Calculated properties

Mo2V3Al2 [#166] was studied in HSE12s, where its unit cell volume (hexagonal axes, Z = 3) equals 297.7 Å³.